Calculated properties

formula, symmetry, method, result
Rb3Na5Ti4O12, Cm, r2SCAN+rVV10, unit cell volume 686.9 Å³; number of formula units Z 2
TiLiCl4, "Fmmm, no. 69", r2SCAN+rVV10, unit cell volume (48 atoms) 1029 Å³; volume per atom 21.44 Å³
In2SSe2, "C2/m, no. 12", r2SCAN+D3(BJ), unit cell volume (20 atoms) 499.4 Å³
MgCu2GeSe4, "Pmn21, no. 31", r2SCAN+rVV10, unit cell volume 357.3 Å³; number of atoms in the cell 16